{"formula": "Ca2CuO3 (dicalcium cuprate)", "sg": "Immm", "xc": "rev-vdW-DF2", "remark": "in its own antiferromagnetic order", "total spin moment per formula unit [μB]": 0.00}
{"formula": "barium calcium germanide Ba3CaGe3", "sg": "Cmcm", "xc": "r2SCAN", "total spin moment per formula unit [μB]": 0.00}